DFT results

formula; space group; theory; DOS(EF) [per eV per atom]
orthorhombic Co2Ge3Sc3; Cmcm; r²SCAN; 0.35
C15 LaRh2; -; r²SCAN; 0.41
LaPtGe2; Immm; r²SCAN; 0.31
tetragonal CuNi2Zn5; I4/mmm; r²SCAN; 0.39
rhombohedral InMg2Pd2; R-3m; r²SCAN; 0.34
rhombohedral La4Sc; R-3m; r²SCAN; 1.05
rhombohedral AgIn4MnS8; R3m; r²SCAN; 0.20
tetragonal Ge4Ni3RuY2; P-4m2; r²SCAN; 0.34
orthorhombic Al4CuLa; Cmcm; r²SCAN; 0.28
tetragonal NPtTiZr2; P4/mmm; r²SCAN; 0.58
orthorhombic CuRh6Zn5; Immm; r²SCAN; 0.82
rhombohedral Cu3NiS16Ti8; R3m; r²SCAN; 0.49